First-principles data

| Crystal | Space group | Functional | Result |
|---|---|---|---|
| La4PdTe3 | P2/c | r2SCAN+rVV10 | average QTAIM atomic volume of La 24.5 Å3; average QTAIM atomic volume of Pd 36.2 Å3; average QTAIM atomic volume of Te 42.2 Å3 |
| AlZnZrSc | P4mm, #99 | r²SCAN | average QTAIM atomic volume of Sc 12.2 Å3; average QTAIM atomic volume of Zr 17.7 Å3; average QTAIM atomic volume of Zn 21.3 Å3; average QTAIM atomic volume of Al 23.7 Å3 |
| AuPd5Mg2 | I4/mmm, #139 | r²SCAN | average QTAIM atomic volume of Mg 5.4 Å3; average QTAIM atomic volume of Pd 18.6 Å3; average QTAIM atomic volume of Au 20.5 Å3 |
| bastnäsite (cerium(III) carbonate fluoride) | - | r2SCAN+U | average QTAIM atomic volume of Ce 16.4 Å3; average QTAIM atomic volume of C 2.9 Å3; average QTAIM atomic volume of O 13.4 Å3; average QTAIM atomic volume of F 12.0 Å3 |
| CrRe2O8 | C2/m | r2SCAN+U+rVV10 | average QTAIM atomic volume of Cr 8.8 Å3; average QTAIM atomic volume of Re 11.0 Å3; average QTAIM atomic volume of O 14.6 Å3 |
| Na2ZnNiF6 | P21/c | r2SCAN+U | average QTAIM atomic volume of Na 8.0 Å3; average QTAIM atomic volume of Zn 8.4 Å3; average QTAIM atomic volume of Ni 8.7 Å3; average QTAIM atomic volume of F 13.5 Å3 |
| lead thiosilicate | P2_1/c, #14 | r²SCAN | average QTAIM atomic volume of Pb 26.0 Å3; average QTAIM atomic volume of Si 5.5 Å3; average QTAIM atomic volume of S 30.9 Å3 |
| YAgCr2O8 | I-4m2 | r²SCAN | average QTAIM atomic volume of Ag 15.7 Å3; average QTAIM atomic volume of Y 12.3 Å3; average QTAIM atomic volume of Cr 7.0 Å3; average QTAIM atomic volume of O 14.8 Å3 |
| InZn2Y5 | I4/mcm, #140 | r²SCAN | average QTAIM atomic volume of Y 20.4 Å3; average QTAIM atomic volume of Zn 32.5 Å3; average QTAIM atomic volume of In 45.3 Å3 |
| GdP7 | P2_1/c, #14 | r²SCAN | average QTAIM atomic volume of Gd 17.9 Å3; average QTAIM atomic volume of P 19.6 Å3 |
| Zn3CdSe4 | Amm2, #38 | r2SCAN+rVV10 | average QTAIM atomic volume of Cd 20.9 Å3; average QTAIM atomic volume of Zn 14.9 Å3; average QTAIM atomic volume of Se 31.3 Å3 |
| Zr2Au3Zn5 | Cmc21 | r²SCAN | average QTAIM atomic volume of Zr 15.3 Å3; average QTAIM atomic volume of Au 23.5 Å3; average QTAIM atomic volume of Zn 14.0 Å3 |